Simulation summary

formula & space group & case & functional & effective mass of electrons [m₀] \\
\hline
C$_{8}$H$_{10}$Cl$_{2}$N$_{6}$Zn & C2/c & - & r²SCAN+rVV10 & 3.80 \\
Ca$_{2}$IBr$_{3}$ & R$\bar{3}$m & - & r²SCAN+rVV10 & 0.73 \\
orthorhombic perovskite TbRhO$_{3}$ & - & - & r2SCAN & 2.80 \\
Na$_{2}$CuSbS$_{4}$ & I$\bar{4}$2m & - & PBEsol & 0.21 \\
Bi$_{4}$Ti$_{3}$O$_{12}$ (bismuth titanate) & Aea2 & - & r2SCAN & 1.40 \\
Sr$_{2}$ZnRhO$_{6}$ (strontium zinc rhodium oxide) & P2$_{1}$/c & - & r2SCAN & 1.90 \\
okayamalite (Ca$_{2}$B$_{2}$SiO$_{7}$) & - & ε_[100] = +2%, uniaxial & GLLB-SC & 0.56 \\
Sn(SO4)2·2H2O & P21/c & - & r²SCAN+rVV10 & 0.86 \\
ScTi2VO6 & P1 & - & r²SCAN+U & 6.10 \\
PrTbNBr$_{3}$ & C2/m & - & r²SCAN+rVV10 & 1.50 \\
LaCuF$_{6}$ (lanthanum copper fluoride) & R$\bar{3}$m & - & r2SCAN & 24.00 \\
Ba$_{2}$CaF$_{6}$ (barium calcium fluoride) & Immm & - & r2SCAN & 0.54 \\